First-principles data

Calculations on Y2TiN2 (space group No. 35) with PET-OMat, harmonic, on a structure that the potential relaxed and DFT didn't yield a lowest Γ-point optical phonon frequency from a machine-learned potential (negative if imaginary) of 22 cm-1, a maximum phonon frequency at Γ from a machine-learned interatomic potential (no NAC) of 618 cm-1, a phonon ω_min over cell-doubling q (ML potential, < 0 if imaginary) of 11 cm-1, a largest imaginary phonon frequency from a machine-learning potential (given as negative, 0 if none) of 0 cm-1, a maximum phonon frequency (machine-learning potential) of 625 cm-1 and an average vibrational frequency calculated with a machine-learned force field of 282 cm-1.
With a learned potential, harmonic, on a structure that the potential relaxed and DFT didn't, we obtain for La4Zr3GeO14 (space group No. 166) a lowest Γ-point optical phonon frequency from a machine-learned potential (negative if imaginary) of -30 cm-1, a maximum phonon frequency at Γ from a machine-learned interatomic potential (no NAC) of 745 cm-1, a phonon ω_min over cell-doubling q (ML potential, < 0 if imaginary) of -26 cm-1, a largest imaginary phonon frequency from a machine-learning potential (given as negative, 0 if none) of -30 cm-1 and a maximum phonon frequency (machine-learning potential) of 758 cm-1.
With PET-MAD, harmonic, on a structure that the potential relaxed and DFT didn't, we obtain for Au2Si3Bi (space group No. 115) a lowest Γ-point optical phonon frequency from a machine-learned potential (negative if imaginary) of 48 cm-1, a maximum phonon frequency at Γ from a machine-learned interatomic potential (no NAC) of 468 cm-1, a phonon ω_min over cell-doubling q (ML potential, < 0 if imaginary) of 27 cm-1, a largest imaginary phonon frequency from a machine-learning potential (given as negative, 0 if none) of -18 cm-1 and a maximum phonon frequency (machine-learning potential) of 470 cm-1.